[r²SCAN] C1 Co1 Y2 Zn1 in P4/mmm: cell volume V = 89.38 Å³, number of atoms in the cell = 5
[HSE] Cu1 Rh1 in R-3m: cell volume V (hexagonal axes) = 77.45 Å³, number of atoms in the cell = 6
[SevenNet-l3i5 (machine-learned potential)] CrGa in I41/amd (remark: not the ground state): cell volume V = 219.3 Å³, number of formula units Z = 8, volume per atom = 13.71 Å³
[r²SCANh] Bi10 O39 Ti12 in P3: cell volume V = 811.3 Å³, number of formula units Z = 1
[WC] Cd6 La1 Sc1 in P4/mmm: cell volume V = 172.9 Å³, number of formula units Z = 1
[LDA] Cs2 I6 Sn1 in Fm-3m: cell volume V = 1436 Å³, number of formula units Z = 4
[PBE+D3(BJ)] Pt1 Se4 Sn1 in P-3m1: cell volume V (6 atoms) = 135.3 Å³, volume per atom = 22.54 Å³
[SCAN+rVV10] GaAl2BSb4 in R3m: cell volume V (hexagonal axes) = 630.6 Å³, number of atoms in the cell = 24
[GGA-PBE] Mg2 O3 Zn1 in P-3m1: cell volume V (Z = 1) = 58.72 Å³
[r²SCAN] Ce1 H1 N1 in R-3m: cell volume V (hexagonal axes, Z = 6) = 249.1 Å³
[r²SCAN] Cd1 K1 Li1 Se2 in I-4m2: cell volume V (Z = 2) = 260.1 Å³
[HSEsol] Y3AgAl3Si2 in P-62m: cell volume V (Z = 1) = 174.7 Å³
[r²SCAN+rVV10] Cs1 Mn1 Np1 S3 in P21/m: cell volume V (12 atoms) = 354.2 Å³
[vdW-DF3-opt2] eitelite Na2MgC2O6: cell volume V (hexagonal axes, Z = 3) = 346.5 Å³, volume per atom = 10.50 Å³
[GGA-PBEsol] Ca1 Hf2 O6 Pb1 in P4/mmm: cell volume V = 137.4 Å³, number of atoms in the cell = 10
[r²SCAN] Fr3AuSn4 in P-4m2: cell volume V (Z = 1) = 372.9 Å³, volume per atom = 46.61 Å³
[r²SCAN] Rb2LiRhF6 in Fm-3m: cell volume V = 551.8 Å³, number of formula units Z = 4
[r²SCAN] TiW2Cd in P4/nmm: cell volume V (8 atoms) = 138.1 Å³, volume per atom = 17.26 Å³
[HSE] CuAg2C3N3S3 in Cm: cell volume V = 516.8 Å³, number of formula units Z = 2
[HSE] Cu1 Hf1 Pt1 Zn1 in F-43m: cell volume V = 251.2 Å³, number of atoms in the cell = 16, volume per atom = 15.70 Å³
[HSE] ordered Ba0.5Sr0.5Ta2O6 in P2/m: cell volume V = 245.2 Å³, number of atoms in the cell = 18
[r²SCAN] Hf1 Mo3 Ta2 in P4/mmm: cell volume V (Z = 1) = 102.8 Å³
[GGA-PBEsol] Sc5 Tl3 in P63/mcm: cell volume V = 372.0 Å³, number of formula units Z = 2, volume per atom = 23.25 Å³
[HSE] Ag3 La4 Pt2 Zn3 in Fmm2: cell volume V (48 atoms) = 1143 Å³
[HSE] Ag1 Cr1 Ni2 in P4/mmm: cell volume V (Z = 1) = 49.09 Å³, volume per atom = 12.27 Å³
[PBEsol+D3(BJ)] Au1 K1 O2 in Cmcm (remark: doubtful: it relaxed to a cell whose proportions differ from the given one's by over 8%): cell volume V = 280.4 Å³, number of atoms in the cell = 16, volume per atom = 17.53 Å³
[r²SCAN+rVV10] Cd1 In6 Se4 Sn1 Te8 in P1: cell volume V = 673.8 Å³, number of formula units Z = 1, volume per atom = 33.69 Å³
[vdW-DF3-opt1] Hf1 Se3 Sn1 Te1 in P3m1: cell volume V = 158.5 Å³, number of atoms in the cell = 6, volume per atom = 26.42 Å³
[PBEsol+U] MgZnS2 in P3m1: cell volume V = 82.41 Å³, number of formula units Z = 1
[GGA-PBE] Mn2 Si2 Ta1 in Pbcm: cell volume V = 257.2 Å³, number of formula units Z = 4
[LDA] Ga5Al3Sb8 in P3m1: cell volume V = 447.8 Å³, number of formula units Z = 1, volume per atom = 27.99 Å³
[GGA-PBEsol] Ru1 Si1 in P21/c: cell volume V (Z = 4) = 102.2 Å³